DFT (r2SCAN) gives orthorhombic CdBaF₄ (Cmc2₁) an energy separation between the two highest valence bands of 0.00 eV.
DFT (r2SCAN) gives cubic AgSi₂₃ (Pm3̄n) a mean net atomic charge of Ag from Bader analysis of 0.17 e and a mean net atomic charge of Si from Bader analysis of -0.01 e.
r2SCAN+U predicts that MnSn2O6 (P42/mnm) (remark: without LO-TO splitting) has a maximum zone-center phonon frequency (no LO-TO splitting) of 769 1/cm.
DFT (r2SCAN) gives orthorhombic CuEr₂BaO₅ (Pnma) a hole eff. mass (a direction) of 10 mₑ, an effective mass of holes in the b direction of 17 mₑ and a c-axis hole effective mass of 31 mₑ.